{"formula": "Sr2Ir5B4", "sg": "Fmmm", "case": "(111) surface, ending in half a plane of Ir over Sr", "xc": "DFT (r2SCAN)", "outer atoms move out from slab middle (Ir) [Å]": -0.23}
{"formula": "FeCo3Ge", "sg": "Cmcm", "case": "(151) surface", "xc": "DFT (r2SCAN)", "work function [eV]": 4.7}